DFT results

[PET-OMAD-S (machine-learned potential)] Nb4Si3C (space group Pm-3m): cell volume = 121.5 Å³, number of atoms in the cell = 8